Calculated properties

compound  symmetry  functional  relative energy vs. P21/m ordering [meV per atom]
TeAsI  C2, No. 5  rev-vdW-DF2  79.26